Computed values

## GaAlNP (P222_1)
PET-OMAD-S (machine-learned potential) results
volume of the conventional unit cell (8 atoms): 120.6 Å³

## Cr3Fe (Cmcm)
MEAM (force field) results
volume of the conventional unit cell (16 atoms): 190.4 Å³

## GdAl2Ge2 (P-3m1)
r2SCAN results
volume of the conventional unit cell (Z = 1): 105.0 Å³
volume per atom: 21.00 Å³

## K2NiCl6 (P4/mmm)
r2SCAN+rVV10 results
volume of the conventional unit cell (Z = 1): 280.8 Å³
volume per atom: 31.20 Å³

## VGaO2 (R-3m)
HSE06 results
remark: doubtful: the cells may be in different spin or electronic states, so their differences needn't come from the stated change
volume of the conventional unit cell (hexagonal axes): 128.1 Å³
number of formula units Z: 3

## CaPbTe2 (P4/mmm)
revTPSS results
volume of the conventional unit cell: 134.2 Å³
number of atoms in the cell: 4

## Ga4Al3N3As4 (R3m)
PBE results
volume of the conventional unit cell (hexagonal axes, Z = 3): 754.8 Å³
volume per atom: 17.97 Å³

## LaScTa2O8 (Cm)
PBEsol results
volume of the conventional unit cell (24 atoms): 318.8 Å³

## SnGe7C2 (I-4m2)
vdW-DF-cx results
volume of the conventional unit cell: 392.0 Å³
number of formula units Z: 2
volume per atom: 19.60 Å³

## TaNbMn (Imma)
PBEsol results
volume of the conventional unit cell (12 atoms): 186.0 Å³

## tetragonal SrTiO3 (I4/mcm)
PBE results
volume of the conventional unit cell: 243.9 Å³
number of formula units Z: 4
volume per atom: 12.19 Å³

## Ni3FePt4 (P4/mmm)
HISS results
volume of the conventional unit cell: 111.2 Å³
number of atoms in the cell: 8
volume per atom: 13.90 Å³